Calculated properties

1. Y2Ti(AsF6)4F6 (P-1): DFT-r2SCAN modulus of rigidity 11 GPa, Young's modulus E 27 GPa
2. cubic Na₂AgRhCl₆ (#225): DFT-HSE06 calculated band gap Eg 2.36 eV
3. zinc impurity on the gallium site at the ErAs(001)-on-GaAs(001) interface, arsenic-terminated, 1.56×10¹⁴ per cm²: DFT-r2SCAN (remark: the Fermi level reaches a band edge; an idealized interface; this method failed its lab check on Si and Ge) electron SBH 0.97 eV, φB,p -0.01 eV
4. monoclinic indium orthotantalate: CAM-B3LYP calculated smallest valence-to-conduction band gap at the same k-point 8.644 eV
5. Ca3IrO6 (R-3): DFT-r2SCAN Vzz(Ca) -1.80 ×10²¹ V/m², EFG asymmetry parameter η at the Ca site 0.13, magnitude of e²qQ/h at the Ca site 1.77 MHz, highest ν_NQR(Ca) 0.379 MHz
6. MgPd8Sn2 (Immm): DFT-r2SCAN Vzz(Mg) -0.15 ×10²¹ V/m², EFG asymmetry parameter η at the Mg site 0.32, magnitude of e²qQ/h at the Mg site 0.722 MHz, highest ν_NQR(Mg) 0.213 MHz, Vzz(Sn) -2.93 ×10²¹ V/m², EFG asymmetry parameter η at the Sn site 0.79
7. rhombohedral germanium telluride (112̄0) on a scandium(III) sulfide (001) substrate: r2SCAN+rVV10 with HSE06 band edges VBO (GeTe relative to Sc₂S₃) 1.40 eV
8. orthorhombic YMg₁₄Al (#38): DFT-r2SCAN enthalpy of formation -0.02 eV per atom